{"formula": "Fd-3m LaMg2(100) on Fm-3m MgO(100)", "xc": "r2SCAN+rVV10", "remark": "this method failed a lab check: work of separation", "ideal work of separation [J m⁻²]": 0.632}
{"formula": "Rb₂P₃(111) on a MnO₂(110) substrate", "xc": "r2SCAN+rVV10", "ideal work of separation [J m⁻²]": 1.18, "smallest cross-interface atomic separation [Å]": 2.66, "interface dipole [eV]": -4.56}
{"formula": "MgAu(110) on an YOF(0001) substrate", "xc": "r2SCAN+rVV10", "remark": "this method failed a lab check: work of separation", "ideal work of separation [J m⁻²]": 0.619}
{"formula": "1T'-MoTe₂(001) on a hexagonal MoS₂(0001) substrate", "xc": "r2SCAN+rVV10", "remark": "this method failed a lab check: work of separation", "ideal work of separation [J m⁻²]": 0.29}
{"formula": "TiSi(001) on a CdGeAs₂(110) substrate", "xc": "r2SCAN+rVV10", "remark": "this method failed a lab check: work of separation", "ideal work of separation [J m⁻²]": 1.53}
{"formula": "Fm-3m CaTe(100) on I-42m Cu2ZnGeS4(001)", "xc": "r2SCAN+rVV10", "ideal work of separation [J m⁻²]": 0.55, "smallest cross-interface atomic separation [Å]": 2.55, "interface dipole [eV]": -0.71}
{"formula": "Pt(111) on a TiSe₂(0001) substrate", "xc": "r2SCAN+rVV10", "ideal work of separation [J m⁻²]": 1.17, "smallest cross-interface atomic separation [Å]": 2.51, "contact potential across the interface [eV]": 0.238}
{"formula": "MgCu₂(100) on a Ni₂Si(001) substrate", "xc": "r2SCAN+rVV10", "ideal work of separation [J m⁻²]": 3.42, "smallest cross-interface atomic separation [Å]": 2.34, "contact potential across the interface [eV]": -0.487}
{"formula": "Li₂AgSb(100) on a monoclinic ZrO₂(111̄) substrate", "xc": "r2SCAN+rVV10", "ideal work of separation [J m⁻²]": 0.90, "smallest cross-interface atomic separation [Å]": 1.87, "interface dipole [eV]": -0.18}
{"formula": "Ru(101̄0) on a SrHBr(001) substrate", "xc": "r2SCAN+rVV10", "remark": "this method failed a lab check: work of separation", "ideal work of separation [J m⁻²]": 0.884}
{"formula": "CaTe(100) on a CrN(100) substrate", "xc": "r2SCAN+rVV10", "ideal work of separation [J m⁻²]": 0.73, "smallest cross-interface atomic separation [Å]": 2.58, "interface dipole [eV]": -0.27}
{"formula": "HoHg(100) on a Mo₂N(100) substrate", "xc": "r2SCAN+rVV10", "ideal work of separation [J m⁻²]": 3.21, "smallest cross-interface atomic separation [Å]": 2.29, "contact potential across the interface [eV]": -0.62}
{"formula": "Sn(110) on a FeNi(101) substrate", "xc": "r2SCAN+rVV10", "ideal work of separation [J m⁻²]": 2.63, "smallest cross-interface atomic separation [Å]": 2.42, "contact potential across the interface [eV]": -0.661}
{"formula": "ThOS(001) on a CuBr(100) substrate", "xc": "r2SCAN+rVV10", "ideal work of separation [J m⁻²]": 0.80, "smallest cross-interface atomic separation [Å]": 2.32, "interface dipole [eV]": -0.03}
{"formula": "TiO₂(100) [P4₂/mnm] on a TlF(100) substrate", "xc": "r2SCAN+rVV10", "ideal work of separation [J m⁻²]": 0.233, "smallest cross-interface atomic separation [Å]": 3.13, "interface dipole [eV]": 0.151}
{"formula": "HgIn(112̄0) on an AlSb(111)B substrate, lattice match 3", "xc": "r2SCAN+rVV10", "remark": "this method failed a lab check: work of separation", "ideal work of separation [J m⁻²]": 1.13}
{"formula": "SnO(001) on a NaBr(100) substrate", "xc": "r2SCAN+rVV10", "ideal work of separation [J m⁻²]": 0.177, "smallest cross-interface atomic separation [Å]": 3.75, "interface dipole [eV]": -0.0372}
{"formula": "WC(112̄0) on a hexagonal C(0001) substrate", "xc": "r2SCAN+rVV10", "ideal work of separation [J m⁻²]": 0.58, "smallest cross-interface atomic separation [Å]": 2.61, "contact potential across the interface [eV]": 0.46}
{"formula": "ScPt₃(100) on a RbBr(100) substrate, lattice match 3", "xc": "r2SCAN+rVV10", "remark": "this method failed a lab check: work of separation", "ideal work of separation [J m⁻²]": 0.559}
{"formula": "MoSi₂(101) on a La₂Zr₂O₇(110) substrate", "xc": "r2SCAN+rVV10", "remark": "this method failed a lab check: work of separation", "ideal work of separation [J m⁻²]": 0.88}
{"formula": "Nb₃Te(110) on a RbErO₂(101̄4) substrate", "xc": "r2SCAN+rVV10", "remark": "this method failed a lab check: work of separation", "ideal work of separation [J m⁻²]": 1.50}
{"formula": "Ag(111) on a Ba₃As₂O₈(0001) substrate", "xc": "r2SCAN+rVV10", "remark": "this method failed a lab check: work of separation", "ideal work of separation [J m⁻²]": 0.444}
{"formula": "hexagonal MoTe₂(0001) on a Ca₂ZnN₂(001) substrate", "xc": "r2SCAN+rVV10", "ideal work of separation [J m⁻²]": 0.526, "smallest cross-interface atomic separation [Å]": 3.32, "interface dipole [eV]": 2.05}
{"formula": "LiBr(110) on a Li₃N(101̄0) substrate", "xc": "r2SCAN+rVV10", "ideal work of separation [J m⁻²]": 0.629, "smallest cross-interface atomic separation [Å]": 1.91, "interface dipole [eV]": 0.217}